Computed values

TiAl₂ in Cmmm, #65 / PBEsol+DMFT / highest long-lived on-site d-electron moment in the paramagnetic (PM) phase: 0.132 μ_B / max. instantaneous d moment: 1.650 μ_B
Fe₄Co₃ in I4/mmm, #139 / PBEsol+DMFT / highest long-lived on-site d-electron moment in the paramagnetic (PM) phase: 2.389 μ_B / max. instantaneous d moment: 2.665 μ_B
TiSiO4 in I-4, +3% biaxial strain in the (001) plane / PBEsol+DMFT / highest long-lived on-site d-electron moment in the paramagnetic (PM) phase: 0.000 μ_B / max. instantaneous d moment: 1.198 μ_B
MnCoRuSn in Pmmm / PBEsol+DMFT / highest long-lived on-site d-electron moment in the paramagnetic (PM) phase: 3.677 μ_B / max. instantaneous d moment: 3.818 μ_B
AlB2-type CrB2 in P6/mmm / PBEsol+DMFT / highest long-lived on-site d-electron moment in the paramagnetic (PM) phase: 1.040 μ_B / max. instantaneous d moment: 2.140 μ_B
AuCuAsO₄ in I4̄, #82 / PBEsol+DMFT / highest long-lived on-site d-electron moment in the paramagnetic (PM) phase: 0.905 μ_B / max. instantaneous d moment: 0.976 μ_B
Cr3Si-type Mo₃Sn / PBEsol+DMFT / highest long-lived on-site d-electron moment in the paramagnetic (PM) phase: 0.092 μ_B / max. instantaneous d moment: 1.768 μ_B / quasi-particle mass in units of the bare band mass: 1.120
SrFe₂Se₆ in P3̄1m, #162 / PBEsol+DMFT / highest long-lived on-site d-electron moment in the paramagnetic (PM) phase: 1.355 μ_B / max. instantaneous d moment: 2.113 μ_B / quasi-particle mass in units of the bare band mass: 2.572
CuAl2-type FeGe₂, uniaxial strain ∥ [100]: +3%, transverse dimensions constant / PBEsol+DMFT / highest long-lived on-site d-electron moment in the paramagnetic (PM) phase: 1.025 μ_B / max. instantaneous d moment: 1.947 μ_B / quasi-particle mass in units of the bare band mass: 2.855
CrCoPt₂ in P4/mmm, #123 / PBEsol+DMFT / highest long-lived on-site d-electron moment in the paramagnetic (PM) phase: 2.782 μ_B / max. instantaneous d moment: 3.255 μ_B
TiBiSe₂ in P6̄m2, #187 / PBEsol+DMFT / highest long-lived on-site d-electron moment in the paramagnetic (PM) phase: 0.417 μ_B / max. instantaneous d moment: 1.584 μ_B / quasi-particle mass in units of the bare band mass: 1.391
Rh₂NiAl₃ in P4/mmm, #123 / PBEsol+DMFT / highest long-lived on-site d-electron moment in the paramagnetic (PM) phase: 0.081 μ_B / max. instantaneous d moment: 1.114 μ_B / quasi-particle mass in units of the bare band mass: 1.149